Calculated properties

Ra2ScOsO6 [#225] | r2SCAN | energy above hull (E_hull): 0.0 meV per atom | E_coh per atom: 5.90 eV atom⁻¹ | calculated density: 9.24 g/cc | ΔEf with SOC: -2.687 eV atom⁻¹
americium(II) bromide (AmBr2) [#62] | r2SCAN+rVV10 | energy above hull (E_hull): 15 meV per atom | E_coh per atom: 3.93 eV atom⁻¹ | calculated density: 6.88 g/cc | ΔEf with SOC: -1.987 eV atom⁻¹ [expt.: AmBr2 (SrBr2 type, P4/n): density 7 g/cm³]